Calculated properties

Task: estimate the HSE06 result for InZnLi3Si2 (Pmm2, orthorhombic).
Answer: calculated E_gap 0.2 eV